Computed values

Compound & Space group & Functional & Remark & Result \\
\hline
PbSi3Tl5 & Cmce & DFT (r2SCAN) & - & net magnetic moment 0.00 μB/formula unit \\
FrRuF6 & R-3m & r2SCAN+rVV10 & other calculations of this phase find no net moment & magnetic moment per formula unit 3.00 μB \\
AlLaPtSi & Cmcm & r2SCAN+rVV10 & - & total magnetic moment 0.00 μB per formula unit \\
Cr5RhV6 & Immm & DFT (r2SCAN) & - & magnetic moment per formula unit 1.89 μB \\
InNi9Sb2 & Cmcm & DFT (r2SCAN) & - & net moment 0.00 μB/formula unit \\
Gd2Pd5S8 & P-4m2 & DFT (r2SCAN) & - & magnetic moment 0.00 μB per formula unit \\
CdCu2GeS2Se2 & C2 & hybrid DFT (HSE06) & - & magnetic moment per formula unit 0.00 μB \\
manganese diantimonide (MnSb2) & I4/mcm & r2SCAN+SOC & other calculations of this phase find no net moment & total moment μ_tot 3.44 μB per formula unit \\
GeLa4Si3 & Pmm2 & DFT (r2SCAN) & - & total spin moment 0.02 μB per formula unit \\
CuMgO2 & Cmme & r2SCAN+U & - & net magnetic moment 0.00 μB/formula unit \\
Am2Cl8Cs & C2/m & r2SCAN+rVV10 & - & total moment μ_tot 11.0 μB per formula unit \\
rubidium hydride (RbH) & Pm-3m & DFT (r2SCAN) & - & total spin moment 0.00 μB/formula unit \\
MoO4Te & Cmmm & WC & another spin order may be lower & total spin moment 1.98 μB per formula unit \\
CrO8Sc2Te & Cmmm & DFT (r2SCAN) & - & net magnetic moment 0.00 μB/formula unit \\
MnNb2Pt9 & P4/mmm & hybrid DFT (HSE06) & another spin order may be lower & magnetic moment per formula unit 5.06 μB \\
Bi2NaTl & P-3m1 & r2SCAN+rVV10 & - & net magnetisation per formula unit 0.00 Bohr magnetons \\
Mg3ZnSc8Se16 & P-4m2 & r2SCAN+rVV10 & - & total spin moment 0.00 μB per formula unit \\
HMnO2 & Pnma & DFT (r2SCAN) & - & magnetic moment 0.00 μB/formula unit \\
AcGaGe & I41md & DFT (PBEsol) & - & net magnetisation per formula unit 0.00 Bohr magnetons \\
manganese germanium nitride (MnGeN2) & P63/mmc & rMS-RPBEl & another spin order may be lower & total spin moment 2.73 μB/formula unit \\
InTh & Cmcm & DFT (PBEsol) & - & net magnetisation per formula unit 0.00 Bohr magnetons \\
HoMn2Si2 & I4/mmm & DFT (r2SCAN) & 4f moments left out & total spin moment per formula unit 0.00 μB \\
HfMn4Sn & F-43m & DFT (r2SCAN) & - & net moment per formula unit 0.00 μB \\
AgNaRbSbSe4 & I-4 & r2SCAN+rVV10 & - & total magnetic moment 0.00 μB/formula unit \\